We ran r²SCAN on orthorhombic Ga$_2$Zn$_2$Au$_7$ (Imm2, #44) and found that its N(E$_F$) is 0.28 per eV per atom.
When orthorhombic Ga$_5$Pt$_4$Y$_2$ (Fmmm, #69) is calculated with r²SCAN, the mean atomic volume is 18.2 Å³/atom.
When monoclinic Ga$_{16}$PtNi$_7$S$_{32}$ (Cm, #8) is calculated with r²SCAN+rVV10, the mean atomic volume is 19.5 Å³/atom.
We ran r²SCAN on triclinic Co$_2$Ba$_2$Ge$_2$C (P-1, #2) and found that its single-crystal elastic constant C11 is 127 GPa, its single-crystal elastic constant C12 is 39.8 GPa, its single-crystal elastic constant C13 is 34.1 GPa, its single-crystal elastic constant C22 is 134 GPa, its single-crystal elastic constant C23 is 27.8 GPa and its single-crystal elastic constant C33 is 63.4 GPa.
We ran r²SCAN on rhombohedral Fe$_8$WSc$_3$ (R3m, #160) and found that its single-crystal elastic constant C11 is 256 GPa, its single-crystal elastic constant C12 is 80.3 GPa, its single-crystal elastic constant C13 is 72.7 GPa, its single-crystal elastic constant C33 is 268 GPa, its single-crystal elastic constant C44 is 78.3 GPa and its single-crystal elastic constant C14 is -12.3 GPa.
When holes in tetragonal SnBeAg$_2$Se$_4$ (I-4, #82) is calculated with r²SCAN + SOC (remark: The undoped crystal's own electrons and holes change the coefficient by 10 μV/K or more up to 10¹⁸ per cm³ at 900 K, and the second set's often at heavier doping and lower temperature too. Those values hang on the gap, and on giving electrons and holes the same relaxation time. r2SCAN usually makes a gap too narrow. HSE06 gives these bands a gap of 1.39 eV), the maximum power factor per unit relaxation time (PF/τ) for Seebeck magnitudes ≥ 100 μV/K at 300 K is 18 ×10¹⁰ W/(m K² s).
When a (100) slab of orthorhombic Sn$_2$PbTe$_3$ (Immm, #71) (4.5 Å thick layer) is calculated with HSEsol+SOC, the computed bandgap is 1.07 eV.
We ran r²SCAN on orthorhombic phosphorus oxynitride (I2$_1$2$_1$2$_1$, #24) and found that its average P vibrational frequency ω$_{av}$ is 615 cm⁻¹, its average O vibrational frequency ω$_{av}$ is 565 cm⁻¹ and its average N vibrational frequency ω$_{av}$ is 680 cm⁻¹.
We ran r²SCAN+U on orthorhombic VMg$_{14}$CuO$_{16}$ (Pmmm, #47) and found that its ω$_p$ is 0.99 eV, its RMS Fermi velocity is 2.65 ×10⁵ m/s, its ρλ is 138 ×10⁻¹⁶ Ω m², its plasma frequency along the direction where it is lowest is 0.04 eV, its largest intraband plasma frequency is 1.71 eV and its resistivity–mean free path product along the best axis is 46.4 ×10⁻¹⁶ Ω m².
We ran r²SCAN on monoclinic Cr$_5$InSe$_8$ (Cm, #8) and found that its effective hole mass 16° away from the [10−1] direction is 0.72 mₑ, its effective mass of holes in the b direction is 2.3 mₑ and its effective hole mass 24° away from the [101] direction is 5.9 mₑ.
We ran r²SCAN with HSE06 band edges on a lanthanum dopant on a mercury site ($\mathrm{La_{Hg}}$) in stannite SnHgCu$_2$S$_4$ (at the chemical potential limit most favorable to the defect) and found that its formation energy in the +1 charge state with the Fermi level at the valence band maximum is 1.05 eV and its formation energy in the 0 charge state with the Fermi level at the valence band maximum is 1.74 eV.
We ran HSE06 + SOC on holes in orthorhombic Ag$_2$S$_3$ (Fdd2, #43) and found that its S at carrier concentration 1e+18 cm⁻³ and T = 600 K is 525 μV K⁻¹, its S at carrier concentration 1e+19 cm⁻³ and T = 600 K is 329 μV K⁻¹, its S at carrier concentration 1e+20 cm⁻³ and T = 600 K is 150 μV K⁻¹ and its S at carrier concentration 1e+21 cm⁻³ and T = 600 K is 39 μV K⁻¹.
We ran r²SCAN on orthorhombic OsCoY (Imma, #74) and found that its maximum sphere-projected spin moment is 1.64 Bohr magnetons, its average spin splitting within 1 eV below the valence band maximum is 0.241 eV, its average spin splitting within 1 eV above the conduction band minimum is 0.18 eV, its highest degree of spin polarisation of an electric current is 72 % and its stabilization energy of the best altermagnetic state over the best competing magnetic state is 26 meV per magnetic atom.
We ran r²SCAN on scheelite-type potassium perrhenate (300 K) and found that its frequency ω at which the normalized cumulative κ$_L$ reaches 50% is 32 cm⁻¹.
When trigonal NbSrAsO$_6$ (P312, #149) is calculated with r²SCAN, the Fröhlich α (electrons) is 3.57, the polaron binding energy for electrons is 190 meV, the electron polaron mass is 1.7 mₑ and the mean LO phonon frequency ω$_{LO}$ is 53 meV.
When hexagonal Au$_2$Ni$_3$La (P6/mmm, #191) is calculated with r²SCAN, the per-atom electron population of the occupied Au(5d) states is 9.6 and the occupied Au 5d band center relative to the Fermi level is -5.24 eV.
We ran r²SCAN on monoclinic VCr$_2$Te$_4$ (C2/m, #12) (remark: metallic, and in good metals electrons carry most of the heat) and found that its Wiedemann–Franz estimate of the electron thermal conductivity in PBEsol at 300 K is 4.9 W m⁻¹ K⁻¹, its K/G is 1.62, its longitudinal elastic wave velocity (v$_l$) is 3.89 km s⁻¹, its transverse sound velocity is 2.26 km s⁻¹, its average elastic wave velocity v$_m$ is 2.51 km s⁻¹, its T$_D$ is 255 K and its minimum lattice thermal conductivity κ$_{min}$ is 0.55 W m⁻¹ K⁻¹.
When tetragonal Zn$_4$RbP$_3$ (P4/mmm, #123) is calculated with r²SCAN, the Rb-site V$_{zz}$ is -1.28 ×10²¹ V/m², the η$_Q$(Rb) is 0.00, the Rb quadrupolar coupling magnitude is 4.12 MHz, the position of the highest-frequency peak in the rubidium NQR spectrum is 2.06 MHz, the Zn-site V$_{zz}$ is -5.66 ×10²¹ V/m² and the η$_Q$(Zn) is 0.54.
When rhombohedral AlInZn$_3$Se$_6$ (R3, #146) is calculated with r²SCAN+rVV10, the heat of formation is -0.83 eV per atom.
We ran r²SCAN on tetragonal W$_5$Ge$_3$ (I4/mcm, #140) (+3% shear deformation between [100] and [001]) and found that its DOS within ~0.4 eV of E$_F$ is 0.577 states/eV per atom, its E$_{strain}$ is 3.361 meV atom⁻¹ and its shear component of the stress tensor is 2.383 GPa.
When a small hole polaron in monoclinic ordered Zr$_{0.5}$Ti$_{0.5}$O$_2$ (P2/c, #13) is calculated with r²SCAN, the E$_{trap}$ is 0.42 eV, the E$_t$ − E$_v$ is 1.36 eV and the lattice deformation energy is 0.94 eV.
When Sr2ZrIr4Ge3 (P-4m2) is calculated with r²SCAN, the per-atom electron population of the occupied Ge(4p) states is 3.0 and the occupied Ge 4p band center relative to the Fermi level is -3.88 eV.
When a germanium dopant on an arsenic site ($\mathrm{Ge_{As}}$) in orthorhombic As$_2$SO$_6$ (P2$_1$2$_1$2, #18) (at the chemical potential limit most favorable to the defect) is calculated with r²SCAN+rVV10 with HSE06 band edges, the defect formation energy at mid-gap is 0.96 eV.
We ran r²SCAN+rVV10 on amorphous Ta77Y23 oxide (remark: a learned potential made the glass) and found that its harmonic c$_V$ at 500 K is 0.368 kJ/(kg K) and its harmonic c$_V$ at 600 K is 0.381 kJ/(kg K).